Calculated properties

Calculations on Ta₄Rh₅P₅ (space group I4̄) (at 4 GPa) with r2SCAN (remark: doubtful) yield a hole conductivity effective mass (directional harmonic mean) of 1.039 m0.
With PBEsol, we obtain for Rb2AuRhF6 (space group Fm-3m) (remark: doubtful) a hole conductivity effective mass (directional harmonic mean) of 4.355 m0.
Calculations on C₃₀H₃₆Br₂N₂O₄ (space group P1̄) (at 0.5 GPa) with optB88-vdW (remark: doubtful) yield a hole conductivity effective mass (directional harmonic mean) of 3.190 m0.
Calculations on Mg₃Cd₂ZnO₆ (space group P3m1) with MGGAC yield a hole conductivity effective mass (directional harmonic mean) of 0.902 m0.